r2SCAN predicts that La4Ag3Ga2 (P-3m1) has a Re ε_r at 633 nm wavelength of -9.2 and an imaginary part of the relative permittivity at 633 nm of 23. r2SCAN gives BaSn3 (P6_3/mmc) a √⟨u_c²⟩ of Ba at 298 K of 0.140 Å, an rms vibrational amplitude of barium in a direction perpendicular to c at 298 K of 0.123 Å, a √⟨u_c²⟩ of Sn at 298 K of 0.121 Å and an rms vibrational amplitude of tin in a direction perpendicular to c at 298 K of 0.126 Å. HSE06 gives Na on Ca's site next to interstitial H in CaF2 (Fm-3m) a μ_spin(q = +1) of 1 Bohr magnetons, a μ_spin(q = 0) of 0 Bohr magnetons and a μ_spin(q = -2) of 0 Bohr magnetons. r2SCAN+rVV10 predicts that P21/c Bi2O3(010) on R-3m Bi2Te2Se(0001) has an interface separation energy of 0.261 J m-2, a shortest nearest-neighbor distance across the interface of 3.16 Å and an interface dipole of -0.0927 eV. r2SCAN+rVV10 and r2SCAN gives Cu2In2Te3S (C2) a C46 of 0.1 GPa. r2SCAN predicts that LaYPt2Ga2(10-10) surface (P-3m1) (LaY termination above PtGa) has an E_vac − E_F of 2.67 eV. r2SCAN+rVV10 predicts that Rb6BiSb (P-6m2) has an electron effective mass in the ab plane of 0.16 m0 and an effective electron mass in the c direction of 0.11 m0. r2SCAN+rVV10 gives the Sc5Si3(0001) [P6_3/mcm]/BaS3(101) [P-42_1m] interface a shortest nearest-neighbor distance across the interface of 2.35 Å and an interface dipole of -1.12 eV. r2SCAN+SOC gives holes in Cu2CdIn2Se5 (Cm) (remark: The undoped crystal's own electrons and holes change the coefficient by 10 μV/K or more up to 10¹⁹ per cm³ at 300 K, up to 10²⁰ at 600 K and up to 10²⁰ at 900 K, and the second set's often at heavier doping and lower temperature too. Those values, of which some even have their sign reversed, hang on the gap, and on giving electrons and holes the same relaxation time. r2SCAN can close a real gap. HSE06 gives these bands a gap of 0.58 eV) a Seebeck coefficient S at T = 600 K and doping concentration 1e+18 cm⁻³ of -42 μV/K, a Seebeck coefficient S at T = 600 K and doping concentration 1e+19 cm⁻³ of 9 μV/K, a Seebeck coefficient S at T = 600 K and doping concentration 1e+20 cm⁻³ of 152 μV/K and a Seebeck coefficient S at T = 600 K and doping concentration 1e+21 cm⁻³ of 81 μV/K. r2SCAN+rVV10 shifted to the HSE06 gap predicts that HgCdTe2 (Pmn2_1) has an index of refraction for a-polarized light (589 nm) of 3.22, a refractive index n along [010] at λ = 589 nm of 3.19 and a RI at 589 nm (along c) of 3.21. r2SCAN with HSE06 band edges predicts that Sn at the Ga position in BaGaF5 (P2_12_12_1) (growth conditions most conducive to defect formation) has a formation energy for E_F in the middle of the band gap of -0.08 eV. r2SCAN gives InGaTeO6 (P-31c) (evaluated at temperature T = 600 K) a κ_L of 6.4 W/(m K), an isotopically pure lattice thermal conductivity of 6.5 W/(m K), a phonon thermal conductivity κ_ph in grains of size 100 nm of 4.7 W/(m K), a lattice heat diffusivity of 1.9 mm²/s, an isochoric heat capacity Cv of 3.31 MJ/(m³ K) and an anharmonic phonon line width in % of frequency (heat-capacity-weighted average) of 2.6. HSE06 gives CsKBe2Br6 (Cm) (biaxially strained by -0.75% in the (100) plane) a calculated E_g (direct) of 5.764 eV. r2SCAN predicts that La4Rh2Au (I-42d) has a La-5d N(E_F) per eV per La atom of 1.10, a La-4f N(E_F) per eV per La atom of 0.12, a Rh-4d N(E_F) per eV per Rh atom of 0.25 and an Au-5d N(E_F) per eV per Au atom of 0.076. r2SCAN gives orthorhombic tridymite (SiO2) (C222_1) a lowest ω_opt(Γ) (< 0 if imaginary) of 52.05 cm^-1, a mean high-frequency relative permittivity of 2.153 and an orientationally averaged refractive index in the long-wavelength limit of 1.467. As measured, SiO2 (amorphous) has an electronic permittivity of 2.13. As measured, SiO2 (quartz, P3121) has a refractive index of 1.544 (optical frequencies). r2SCAN+rVV10 gives Cs5PtO2Se (P4/mmm) a mean Bader charge on cesium atoms of 0.77 e, a mean Bader charge on platinum atoms of -0.02 e, a mean Bader charge on oxygen atoms of -1.18 e and a mean Bader charge on selenium atoms of -1.48 e. r2SCAN+rVV10 predicts that amorphous zinc tin aluminum indium oxide (Sn/(Zn+Sn+Al+In) = 0.23, Al/(Zn+Sn+Al+In) = 0.21, In/(Zn+Sn+Al+In) = 0.16) (remark: a learned potential made the glass) has a density ρ of 5.695 g/cm^3, a Young's modulus of 117.465 GPa, a mean coordination of the cations of 5.004, an average bond length d_avg of 2.012 Å and a ΔE_form of -2.012 eV per atom. r2SCAN gives RaPdSi (P2_13) a density ρ of 7.59 g/cm^3, a formation energy with respect to competing phases of -90 meV per atom, an atomization energy per atom of 4.10 eV per atom and a total DOS at the Fermi energy of 0.22 per eV per atom. r2SCAN predicts that SrPtGeSi (Cmcm) has a C44 of 48.3 GPa, a C55 of 35.2 GPa and a C66 of 45.3 GPa. r2SCAN+rVV10 predicts that CsUSe2 (P6_3/mmc) has a heat of formation of -1.63 eV per atom. r2SCAN gives Sr2AgNpO6 (C2/m) a heat of formation of -2.62 eV per atom. r2SCAN predicts that cubic perovskite BaOsO3 has an interband part of Im ε(ω) at a photon energy of 0.5 eV of 1.3, an interband part of Im ε(ω) at a photon energy of 0.75 eV of 33, an interband part of Im ε(ω) at a photon energy of 1 eV of 18, an interband part of Im ε(ω) at a photon energy of 1.25 eV of 3.7, an interband part of Im ε(ω) at a photon energy of 1.5 eV of 3.2 and an interband part of Im ε(ω) at a photon energy of 2 eV of 0.66. r2SCAN+rVV10 gives Sc2Au3P4 (P1) an average volume per atom of 19.7 A^3/atom. r2SCAN with HSE06's shift gives amorphous Ta75La19Zn6 oxide (remark: a learned potential made the glass) a calculated E_g (Tauc) of 4.834 eV and an index of refraction (n) for 633 nm light of 2.065.